compound  symmetry  theory  result  measured
GeVTe3  P-1  r2SCAN+rVV10  energy above hull (E_hull) 44 meV per atom; E_coh 3.61 eV per atom; electronic density of states at the Fermi level N(EF) 0.09 per eV per atom; unrenormalized Sommerfeld coefficient γ0 1.10 mJ/(mol K²); ρ 5.97 g/cm3; ΔHf (incl. SOC) -0.306 eV per atom  -
Ni9O13Zn2  C2/m, monoclinic  r2SCAN+U  energy above hull (E_hull) 91 meV per atom; electronic density of states at the Fermi level N(EF) 0.18 per eV per atom; unrenormalized Sommerfeld coefficient γ0 10.3 mJ/(mol K²); ρ 6.47 g/cm3  -
CuPd2Ti3  Cmmm, orthorhombic  r2SCAN  energy above hull (E_hull) 66 meV per atom; E_coh 4.75 eV per atom; electronic density of states at the Fermi level N(EF) 0.77 per eV per atom; unrenormalized Sommerfeld coefficient γ0 10.98 mJ/(mol K²); ρ 7.75 g/cm3  -
GaHf4Ni  I422, tetragonal  r2SCAN  energy above hull (E_hull) 54 meV per atom; E_coh 5.84 eV per atom; electronic density of states at the Fermi level N(EF) 0.99 per eV per atom; unrenormalized Sommerfeld coefficient γ0 13.98 mJ/(mol K²); ρ 12.49 g/cm3; ΔHf (incl. SOC) -0.352 eV per atom  -
Ge4MgRh6  P-6m2, hexagonal  r2SCAN  energy above hull (E_hull) 2 meV per atom; E_coh 5.10 eV per atom; electronic density of states at the Fermi level N(EF) 0.38 per eV per atom; unrenormalized Sommerfeld coefficient γ0 10.0 mJ/(mol K²); ρ 9.35 g/cm3  -
fluorite O2Pa  -  r2SCAN  energy above hull (E_hull) 0.0 meV per atom; E_coh 7.85 eV per atom; electronic density of states at the Fermi level N(EF) 0.65 per eV per atom; unrenormalized Sommerfeld coefficient γ0 4.59 mJ/(mol K²); ρ 10.87 g/cm3; ΔHf (incl. SOC) -3.858 eV per atom  density = 10.45 g/cm³ (298 K)
As4TiW  Cm, monoclinic  r2SCAN  energy above hull (E_hull) 0.0 meV per atom; E_coh 4.45 eV per atom; electronic density of states at the Fermi level N(EF) 0.05 per eV per atom; unrenormalized Sommerfeld coefficient γ0 0.78 mJ/(mol K²); ρ 8.52 g/cm3; ΔHf (incl. SOC) -0.421 eV per atom  -
PRhY  P-6m2, hexagonal  r2SCAN  energy above hull (E_hull) 44 meV per atom; E_coh 5.68 eV per atom; electronic density of states at the Fermi level N(EF) 0.53 per eV per atom; unrenormalized Sommerfeld coefficient γ0 3.75 mJ/(mol K²); ρ 6.65 g/cm3  -
MnS4Sn2  Cmmm, orthorhombic  r2SCAN  energy above hull (E_hull) 125 meV per atom; E_coh 3.63 eV per atom; electronic density of states at the Fermi level N(EF) 0.45 per eV per atom; unrenormalized Sommerfeld coefficient γ0 7.49 mJ/(mol K²); ρ 4.44 g/cm3; ΔHf (incl. SOC) -0.540 eV per atom  -
Ca2Ni  Pnma, orthorhombic  r2SCAN+rVV10  energy above hull (E_hull) 9 meV per atom; E_coh 3.17 eV per atom; electronic density of states at the Fermi level N(EF) 0.66 per eV per atom; unrenormalized Sommerfeld coefficient γ0 4.65 mJ/(mol K²); ρ 2.69 g/cm3  -
MgCu5  R32  r2SCAN  energy above hull (E_hull) 63 meV per atom; E_coh 3.53 eV per atom; electronic density of states at the Fermi level N(EF) 0.29 per eV per atom; unrenormalized Sommerfeld coefficient γ0 4.14 mJ/(mol K²); ρ 7.64 g/cm3  -
GaInLaMg2  I4mm, tetragonal  r2SCAN  energy above hull (E_hull) 4 meV per atom; E_coh 3.00 eV per atom; electronic density of states at the Fermi level N(EF) 0.31 per eV per atom; unrenormalized Sommerfeld coefficient γ0 3.60 mJ/(mol K²); ρ 5.00 g/cm3  -